First-principles data

According to GGA-PBEsol, HgNiSn2U2 (#187) has a conventional cell volume of 123.4 Å³, a number of atoms in the cell of 6 and a volume per atom of 20.57 Å³. At the DFT-LDA level, 1T-TiTe2 (P-3m1) shows a conventional cell volume of 73.03 Å³ and a number of formula units Z of 1. According to r²SCAN, cubic AsB (#216) has a conventional cell volume of 109.7 Å³ and a number of atoms in the cell of 8. According to GGA-PBEsol, half-Heusler NiSiTi has a conventional cell volume (Z = 4) of 167.9 Å³ and a volume per atom of 13.99 Å³.